Simulation summary

Calculations on TiPtS₄ (P2/m) with r2SCAN+rVV10 yield an electron mass (normal to the bc plane) of 0.42 m_e, an electron mass (along b) of 0.88 m_e and an electron mass (along c) of 3.7 m_e.
Calculations on a neutral missing Ti atom in SnTi₂N (P6₃/mmc) (relative to the pure elements, supercell of 32 atoms) with SCAN+rVV10 (remark: doubtful: it includes the strain energy of another functional's geometry) yield a defect formation energy of 2.19 eV.
Calculations on amorphous Ge3Sb2Te6 with r2SCAN+rVV10 (remark: a learned potential made the glass) yield a harmonic heat capacity (100 K) of 0.181 J/(g K), a harmonic heat capacity (150 K) of 0.202 J/(g K), a harmonic heat capacity (200 K) of 0.211 J/(g K), a harmonic heat capacity (250 K) of 0.215 J/(g K), a harmonic heat capacity (300 K) of 0.218 J/(g K) and a harmonic heat capacity (400 K) of 0.220 J/(g K).
With SevenNet-0+D3(BJ) (machine-learned potential), we obtain for ZnCsSb (P6₃/mmc) a volume of 35.3 Å³/atom.